Calculated properties

When CaCdLaAg in P4mm is calculated with r2SCAN+SOC, the cell volume is 110.9 Å³ and the number of atoms in the cell is 4.
When NaHgBiBr3Cl3 in P1 is calculated with AM05, the cell volume is 303.6 Å³ and the number of formula units Z is 1.
We ran DFT (r2SCAN) on Ti₄CN in Imma and found that its cell volume (24 atoms) is 308.2 Å³.
We ran DFT (PBEsol) on Cu₃AgO₄ in Fmmm and found that its cell volume is 369.3 Å³, its number of formula units Z is 4 and its volume per atom is 11.54 Å³.
When BiTlSeTe in P-6m2 is calculated with B3LYP, the cell volume is 282.5 Å³ and the number of atoms in the cell is 8.
When PdNi₂InSb in P3m1 is calculated with AM05, the cell volume (Z = 1) is 80.19 Å³.
When ordered Cs₀.₅K₀.₅CdP in C2/m is calculated with DFT (PBEsol), the cell volume (12 atoms) is 352.6 Å³.
When La₈Ga₁₆O₃₅Se in Cm is calculated with r2SCANh, the cell volume (Z = 2) is 1642 Å³.
When Ti4NbNi in P4/mmm is calculated with DFT (r2SCAN), the cell volume is 96.36 Å³, the number of atoms in the cell is 6 and the volume per atom is 16.06 Å³.
When MgAgSn in F4̄3m is calculated with PET-OMat-S (machine-learned potential), the cell volume is 281.9 Å³, the number of formula units Z is 4 and the volume per atom is 23.49 Å³.
We ran DFT (PBE) on ordered InAs₀.₂₅P₀.₂₅Sb₀.₅ in Pm and found that its cell volume (8 atoms) is 257.3 Å³.
When Fe₂Cr₃O₁₂ in P2₁/c is calculated with hybrid DFT (HSE06) (remark: not the ground state), the cell volume (68 atoms) is 1010 Å³.
When Be₃SiAs₂Te₂ in P4̄m2 is calculated with DFT (r2SCAN), the cell volume is 330.6 Å³, the number of formula units Z is 2 and the volume per atom is 20.66 Å³.
We ran DFT (r2SCAN) on HfMn3Rh3Pd in R-3m and found that its cell volume (hexagonal axes, 24 atoms) is 361.9 Å³ and its volume per atom is 15.08 Å³.
When LiAuMoCl6 in R3 is calculated with rev-vdW-DF2, the cell volume (hexagonal axes, Z = 3) is 605.2 Å³.
We ran DFT (r2SCAN) on Ti₂Co₄GaAl in I4̄m2 (remark: doubtful) and found that its cell volume is 394.8 Å³ and its number of formula units Z is 4.
We ran r2SCAN+rVV10 on Hf3V2Ge3 in P63/mcm and found that its cell volume is 267.4 Å³ and its number of atoms in the cell is 16.
When Cu2InAlO4 in P-3m1 is calculated with DFT (PBEsol), the cell volume (8 atoms) is 94.10 Å³.
When AgAu₁₄Sn in P4/mmm is calculated with DFT (r2SCAN), the cell volume is 285.4 Å³ and the number of atoms in the cell is 16.
We ran DFT (PBEsol) on FeCoMn₄ in P2₁/m (remark: doubtful) and found that its cell volume is 125.6 Å³ and its number of atoms in the cell is 12.
We ran r2SCAN+D4 on C₁₀H₁₀Br₆IN₂P in C2/m and found that its cell volume is 969.3 Å³ and its number of formula units Z is 2.
When Ba₃Pd₃GaSi₂Ge₆ in Fmm2 is calculated with DFT (r2SCAN), the cell volume is 1282 Å³ and the number of formula units Z is 4.
We ran DFT (PBEsol) on Ni₃Pt₂Ga in Cmmm and found that its cell volume (12 atoms) is 149.4 Å³.
We ran DFT (r2SCAN) on Sr₃Au₂Te₂ in R3̄m and found that its cell volume (hexagonal axes) is 1369 Å³ and its number of formula units Z is 6.
When MgSc₂Al in Fm3̄m is calculated with WC, the cell volume (Z = 4) is 324.1 Å³.
When scheelite-type lutetium orthovanadate in I4₁/a is calculated with MACE-MPA-0 (machine-learned potential), the cell volume is 280.6 Å³ and the number of formula units Z is 4.
When AgCd₂AlO₄ in Pmn2₁ is calculated with B3LYP, the cell volume (Z = 2) is 239.4 Å³.
When TiPb₂O₆ in P3̄1m is calculated with SevenNet-0 (machine-learned potential), the cell volume is 113.8 Å³, the number of formula units Z is 1 and the volume per atom is 12.64 Å³.
We ran DFT (PBEsol) on Nb2MnSi2 in P4/mbm (remark: not the ground state) and found that its cell volume is 144.3 Å³ and its number of atoms in the cell is 10.
We ran DFT (PBE) on In2O3 in C2/m and found that its cell volume (Z = 4) is 275.5 Å³ and its volume per atom is 13.78 Å³.
When C₂₃H₁₃Cl₂NO in P1̄ is calculated with r2SCAN+rVV10, the cell volume (80 atoms) is 814.4 Å³.
When Ni₂AgCuSn₄ in P3̄m1 is calculated with DFT (r2SCAN), the cell volume is 149.8 Å³ and the number of formula units Z is 1.